1. Ba3Zn2Ga9 (space group Immm): r²SCAN unit-cell volume (Z = 2) 636.2 Å³